Computed values

Calculations on Li₃CmS₃ (R-3) with HSE yield a theoretical smallest direct gap of 4.22 eV and a theoretical band-gap energy (incl. SOC) of 3.61 eV.
With HSE, we obtain for Dy replacing Cd (Dy_Cd) in Cd₃Se₂S (Cc) (site 4a at 0 0.08 0) (remark: 4f levels left out) a charge-state transition level (+1/0) referenced to the VBM of 1.67 eV and a charge-state transition level (+1/0) under the CBM of 0.02 eV.
Calculations on Zr₆CI₁₄ (Cmce) with r2SCAN+rVV10 yield a ⟨q_Bader⟩(Zr) of 1.72 e, a ⟨q_Bader⟩(C) of -2.43 e and a ⟨q_Bader⟩(I) of -0.56 e.
Calculations on Cmcm ScGe(010) on Fm-3m LaP(100) with r2SCAN+rVV10 yield a shortest interfacial contact distance of 2.69 Å and an interface dipole Δ of -0.53 eV.
Calculations on Y₅Sb₂P (Pnma) with r2SCAN+rVV10 yield a Fermi-level DOS including spin-orbit effects of 0.52 per eV per atom.
Calculations on the amorphous Hf₀.₅Y₀.₅O₁.₅N₀.₁₇–4H-SiC interface with r2SCAN with hybrid band edges (remark: a learned potential made the glass; this method failed a lab check: barrier for electrons) yield a conduction band offset (CBO, barrier for electrons) of 0.481 eV.
Calculations on Ta₃VC₄ (Pm-3m) (-0.8% uniaxial strain along [001]) with r²SCAN yield a mass density of 12.48 g/cm³, a mean NN distance of 2.187 Å, a shortest bond length from V to its first coordination sphere of 2.187 Å, a maximum first-shell V–neighbour separation r_max of 2.209 Å and a mean transverse strain ε_trans of 0.182 %.
With r2SCAN with HSE06 band edges, we obtain for Cl replacing S (Cl_S) in wurtzite ZnS (in the growth that favours it most) a defect formation energy E^f for a mid-gap Fermi level of 0.33 eV.
With DD-r2SCANH, we obtain for rock salt TlI (on the lattice of TlAt) a theoretical energy gap of 3.54 eV. In the lab, unstrained TlI (Cmcm) shows a band gap of 2.79 eV.
With r2SCAN+rVV10 shifted to the HSE06 gap, we obtain for ThI3Cl (C2/m) a refractive index n at 41° from [100] (λ = 589 nm) of 2.10, a n (λ = 589 nm, E at 32° to c) of 2.14 and a refractive index nb at 589 nm of 2.26.
Calculations on KMgSb (P4/nmm) with r2SCAN+rVV10 yield a bulk-to-shear modulus ratio of 1.63, a longitudinal acoustic velocity of 3.86 km/s, a transverse wave speed cT of 2.24 km/s, an average sound speed v_avg of 2.49 km/s, a θD of 235 K and a theoretical minimum κL of 0.47 W m⁻¹ K⁻¹.
With r²SCAN, we obtain for V₂Pt₉In (P4/mmm) a modulus of rigidity (G) of 93.5 GPa, a Young's modulus of 248 GPa, a negative ratio of transverse to axial strain of 0.33, a mass density of 17.9 g/cm³, an incompressibility K of 240 GPa and an A^U of 0.19.
Calculations on Ba₂AgZn₃Sb₄ (P-4m2) with r2SCAN+rVV10 yield a mean Bader atomic volume of barium of 27.4 Å3, a mean Bader atomic volume of silver of 22.7 Å3, a mean Bader atomic volume of zinc of 17.7 Å3 and a mean Bader atomic volume of antimony of 32.9 Å3.
Calculations on MgNi2(SeO3)2Cl2 (C2/m) with r2SCAN+U yield an effective mass of holes at 7° to the ab-plane normal of 2.4 m_0, a mh* (∥ b) of 3.6 m_0 and a hole band mass in a direction inclined at 7° to [100] of 6.8 m_0.
Calculations on InAl₄P₅ (R3m) (-0.5% biaxial strain in the (0001) plane) with r²SCAN yield a mean atomic volume of 21.3 Å³/atom.
Calculations on LiCuNpS3 (Cmcm) with HSE yield a theoretical energy gap of 2.02 eV.
Calculations on YZnAsO (P4/nmm) with r²SCAN yield a ΔHf of -2.04 eV/atom.
Calculations on Cs₅RbH₆ (C2/m) with r2SCAN+rVV10 yield a 5p-projected electron count per Cs site in the occupied bands of 6.0, a VBM-referenced center of mass of the occupied Cs 5p partial DOS of -8.41 eV, a 4p-projected electron count per Rb site in the occupied bands of 6.0, a VBM-referenced center of mass of the occupied Rb 4p partial DOS of -10.80 eV, a 1s-projected electron count per H site in the occupied bands of 1.6 and a VBM-referenced center of mass of the occupied H 1s partial DOS of -0.66 eV.
Calculations on CaY₃ (P-6m2) with r2SCAN+rVV10 yield a bulk elastic modulus of 34 GPa.
With HSE, we obtain for AgSn3 (R-3m) a lowest Γ-point phonon frequency excluding acoustic modes (imaginary reported as negative) of 79.19 cm^-1.
Calculations on LaCoGa (P2₁/c) with r²SCAN yield a ΔHf of -0.39 eV/atom.
With HSE, we obtain for CsSrBi (P4/nmm) (at 1 GPa) a theoretical Eg^dir of 1.526 eV and a median energy of optical transitions of 3.836 eV.
Calculations on Zr₁₆In₈ON₇ (P-3m1) (no spin) with r²SCAN yield a mean atomic volume of 17.5 Å³/atom.
With r²SCAN, we obtain for VNiRuGa (I-4m2) a ⟨q_Bader⟩(V) of 1.12 e, a ⟨q_Bader⟩(Ni) of -0.38 e, a ⟨q_Bader⟩(Ru) of -0.90 e and a ⟨q_Bader⟩(Ga) of 0.17 e.
Calculations on TiIrAl (P6₃/mmc) with r²SCAN yield a plasma frequency of 5.02 eV, an rms band velocity at the Fermi level of 5.58 ×10⁵ m/s, a ρλ of 11.7 ×10⁻¹⁶ Ω m², a smallest principal plasma frequency of 4.79 eV, a highest plasma frequency ωp in any direction of 5.45 eV and a ρλ along the most favorable axis of 9.71 ×10⁻¹⁶ Ω m².
Calculations on the (011) face of farringtonite-type MgCo₂(PO₄)₂ (top layer O, then Co, O, P and O, from the bulk band edges) with r2SCAN+U yield a surface ionization potential of 7.39 eV.
With r²SCAN, we obtain for La₁₂MgAl₃ (P4/mmm) a first-neighbor distance r(La–Al) of 3.49 Å, a nearest-neighbour spacing d(La–La) of 3.49 Å and a first-neighbor distance r(La–Mg) of 3.56 Å.
With r2SCAN+U+rVV10, we obtain for FeRhO₂(SO₄) (P2₁/c) a maximum local moment m_max of 3.78 μ_B, a μ0M of 0.00 T and a FM stabilisation energy against the most favourable competing order of -92 meV per magnetic atom.
Calculations on cubic CuBr(110) on top of tetragonal CuInS₂(110) with HSE (remark: this method missed its lab check) yield a valence-band offset (CuBr minus CuInS₂) of -0.51 eV.
Calculations on amorphous Si82Y18 oxide with r2SCAN+rVV10 (remark: a learned potential made the glass; this method failed its lab check; its conductivities tend to be low) yield an Allen–Feldman thermal conductivity κAF at T = 600 K of 0.967 W m⁻¹ K⁻¹.
With r2SCAN with HSE06 band edges, we obtain for a substitutional samarium impurity at the copper site in kiddcreekite Cu6S8SnW (in the growth environment that most promotes this defect) (remark: further charges may be stable) a defect formation energy E^f for a mid-gap Fermi level of 2.42 eV.
With HSE, we obtain for B₅P₂As₂Sb (R3m) a theoretical energy gap of 1.00 eV.